Calculated properties

Within SevenNet-0 (machine-learned potential), Lu2ScAgO6 [P-1] is found to have a cell volume of 125.4 Å³, a number of formula units Z of 1 and a volume per atom of 12.54 Å³.

Within PET-MAD-S 1.6 (machine-learned potential), Sn2SSe [R-3m] is found to have a cell volume (hexagonal axes) of 312.5 Å³ and a number of atoms in the cell of 12.

Within PBEsol, Ni3Ag2AuIn6 [R-3] is found to have a cell volume (hexagonal axes, 36 atoms) of 697.9 Å³.

Within r2SCAN, Cu2AgZn2Ga2 [C2/m] is found to have a cell volume (Z = 2) of 201.5 Å³.

Within optB88-vdW, Ge2SbAsTe5 [P3m1] is found to have a cell volume (9 atoms) of 275.2 Å³ and a volume per atom of 30.58 Å³.

Sr2CuSi [R3m] was studied in r2SCAN, where its cell volume (hexagonal axes) equals 384.8 Å³, its number of formula units Z equals 3 and its volume per atom equals 32.06 Å³.

BiNi2Au5O12 [Cm] was studied in r2SCAN+U, where its cell volume (Z = 2) equals 694.4 Å³.

Within PET-OMAD-S (machine-learned potential), In5N3P2 [R-3m] is found to have a cell volume (hexagonal axes, Z = 3) of 463.9 Å³ and a volume per atom of 15.46 Å³.

Within rVV10, HfNb2S6 [P-31m] is found to have a cell volume (9 atoms) of 186.3 Å³ and a volume per atom of 20.70 Å³.

TiAu2 [I4/mmm] was studied in r2SCAN, where its cell volume (6 atoms) equals 101.2 Å³.

ScAl3N4 [R3m] was studied in PBEsol, where its cell volume (hexagonal axes) equals 273.0 Å³ and its number of atoms in the cell equals 24.

TiPtSi [F-43m] was studied in MACE-MPA-0 (machine-learned potential), where its cell volume equals 205.7 Å³, its number of formula units Z equals 4 and its volume per atom equals 17.14 Å³.

Within r2SCAN+rVV10, KGaGe [P4/nmm] is found to have a cell volume (6 atoms) of 150.5 Å³ and a volume per atom of 25.08 Å³.

Within r2SCAN, URh3B [Pm-3m] is found to have a cell volume (Z = 1) of 74.40 Å³.

Within r2SCAN, Ta5Ga2Sn [Fmmm] is found to have a cell volume (Z = 8) of 1110 Å³.

Sr6As3I2Cl [C2/m] was studied in r2SCAN, where its cell volume (Z = 2) equals 834.1 Å³.

PdAuSn8 [C222] was studied in LDA, where its cell volume (Z = 2) equals 470.4 Å³.

Within PET-OMat-S (machine-learned potential), CaAu2Ag2 [I4/mmm] is found to have a cell volume of 219.9 Å³, a number of atoms in the cell of 10 and a volume per atom of 21.99 Å³.

Within r2SCAN, Al3GaAs4 [P-43m] is found to have a cell volume (8 atoms) of 182.7 Å³.

Within r2SCAN, rhombohedral cesium lead trifluoride is found to have a cell volume (hexagonal axes, 30 atoms) of 662.1 Å³.

Ta2Ga [I4/mmm] was studied in HSE06, where its cell volume (6 atoms) equals 102.2 Å³ and its volume per atom equals 17.03 Å³.

TaNb2VC2 [Cm] was studied in PBE, where its cell volume equals 160.5 Å³ and its number of formula units Z equals 2.

WNi7 [Fm-3m] was studied in TM (remark: doubtful), where its cell volume (32 atoms) equals 354.0 Å³.

Within HISS+SOC, Cu6Sn [R-3m] is found to have a cell volume (hexagonal axes) of 280.3 Å³ and a number of atoms in the cell of 21.

Li2AlF5 [P-1] was studied in r2SCAN, where its cell volume (Z = 3) equals 222.7 Å³ and its volume per atom equals 9.280 Å³.

TiRh3 [R-3m] was studied in MACE-MPA-0 (machine-learned potential), where its cell volume (hexagonal axes) equals 172.9 Å³ and its number of atoms in the cell equals 12.

tungsten diarsenide (WAs2) [C2/m] was studied in MACE-MPA-0 (machine-learned potential), where its cell volume equals 208.9 Å³ and its number of formula units Z equals 4.

KCrUO6 [P2_1/c] was studied in r2SCAN+U, where its cell volume (Z = 4) equals 561.6 Å³ and its volume per atom equals 15.60 Å³.

Within PBE, TaTiC2 [P4/mmm] is found to have a cell volume (Z = 1) of 42.89 Å³.

Within LDA, rock-salt tantalum monocarbide [Fm-3m] is found to have a cell volume (Z = 4) of 85.83 Å³.

Ge7Si5 [Cm] was studied in PBE, where its cell volume equals 533.6 Å³ and its number of formula units Z equals 2.

Ga5N3As2 [R3m] was studied in r2SCAN, where its cell volume (hexagonal axes) equals 463.9 Å³, its number of atoms in the cell equals 30 and its volume per atom equals 15.46 Å³.